{"formula": "LiNa₂As₂", "sg": "C2/m", "xc": "DFT (r2SCAN)", "main component Vzz of the EFG tensor at Li [×10²¹ V/m²]": -0.06, "ηQ(Li)": 0.14, "magnitude of CQ(Li) [MHz]": 0.060, "max. NQR freq. (Li) [MHz]": 0.030}
{"formula": "Zn₂PbCs₂S₄", "sg": "C2/m", "xc": "r2SCAN with spin–orbit coupling", "valence-band spin splitting [meV]": 0.00, "spin-splitting parameter α of the valence band [eV Å]": 0.00, "conduction band spin-splitting energy [meV]": 0.00, "conduction band spin splitting parameter αc [eV Å]": 0.00}
{"formula": "SnGaAgSe₄", "sg": "I4̄", "xc": "r2SCAN+rVV10", "main component Vzz of the EFG tensor at Sn [×10²¹ V/m²]": -2.11, "ηQ(Sn)": 0.00, "main component Vzz of the EFG tensor at Se [×10²¹ V/m²]": -25.5, "ηQ(Se)": 0.88}
{"formula": "ordered In₀.₅Al₀.₅P", "sg": "I4̄2d", "case": "+1.5% biaxial strain parallel to (001)", "xc": "rVV10", "lowest ω_opt(Γ) (< 0 if imaginary) [cm^-1]": 81.97}
{"formula": "Rb2LiAs", "sg": "Cmcm", "xc": "r2SCAN+rVV10", "VB1–VB2 splitting [eV]": 0.00}
{"formula": "SrFeTi(PO4)3", "sg": "R3c", "xc": "r2SCAN+U", "m* of holes parallel to the (001) plane [m_0]": 1.9, "hole eff. mass (c direction) [m_0]": 7.9}
{"formula": "ferroelectric NbLiO₃", "sg": "R3c", "case": "La_Li center", "xc": "r2SCAN with HSE06 band edges", "remark": "further charges may be stable", "ε(+3/+2) − Ev [eV]": 0.74, "Ec − ε(+3/+2) [eV]": 4.29}
{"formula": "Rb4HfS4", "sg": "I-42m", "case": "at 4 GPa", "xc": "DFT-PBEsol", "volume per atom [Å³/atom]": 32.1}
{"formula": "rhombohedral Sb", "sg": "R-3m", "case": "dilute Nb solute", "xc": "r2SCAN+rVV10", "remark": "it replaces Sb", "enthalpy of solution from the pure element [eV]": 1.54, "ΔH_soln (at solute saturation) [eV]": 2.57, "solute-induced volume change [Å³ per solute atom]": -16.0, "magnetic moment of the solute atom [μB]": 1.7}
{"formula": "Ga₂Cu₂Hf", "sg": "P4/nmm", "xc": "DFT (r2SCAN)", "main component Vzz of the EFG tensor at Hf [×10²¹ V/m²]": 15.4, "ηQ(Hf)": 0.00, "magnitude of CQ(Hf) [MHz]": 1257, "max. NQR freq. (Hf) [MHz]": 269}
{"formula": "Zr₄C₂SSe", "sg": "P6̄m2", "xc": "DFT (r2SCAN)", "formation energy [eV atom⁻¹]": -1.51}
{"formula": "AlOsMn", "sg": "P4/nmm", "case": "[100] axis strained uniaxially by +1%", "xc": "PET-OMat-S (machine-learned potential)", "lowest ω_opt(Γ) (< 0 if imaginary) [cm^-1]": 112.7}
{"formula": "LaPtGa4", "sg": "Cmcm", "xc": "DFT (r2SCAN)", "orbital-resolved DOS at EF for La 5d (eV⁻¹ per La atom)": 0.33, "orbital-resolved DOS at EF for La 4f (eV⁻¹ per La atom)": 0.11, "orbital-resolved DOS at EF for Pt 5d (eV⁻¹ per Pt atom)": 0.15, "orbital-resolved DOS at EF for Ga 4s (eV⁻¹ per Ga atom)": 0.044, "orbital-resolved DOS at EF for Ga 4p (eV⁻¹ per Ga atom)": 0.21}
{"formula": "InCu₂Ca", "sg": "Fm3̄m", "xc": "PET-OMAD-S (machine-learned potential)", "compression modulus [GPa]": 69}
{"formula": "NaSc(SO4)2", "sg": "C2/m", "xc": "r2SCAN shifted to the HSE06 gap", "energy at which direct absorption first reaches 1 per micrometre [eV]": 6.40, "calculated energy difference ΔE (absorption onset minus band gap) [eV]": 0.22, "energy at which direct absorption first reaches 10 per micrometre [eV]": 6.75, "absorption coefficient at 589 nm from direct transitions [per μm]": 0.00, "limiting efficiency of a 0.5-micrometre-thick solar cell based on the direct absorption spectrum [%]": 0.0}
{"formula": "Ca2Au7Ge", "sg": "P-4m2", "xc": "DFT (r2SCAN)", "electronic density of states N(EF) with SO coupling [per eV per atom]": 0.33}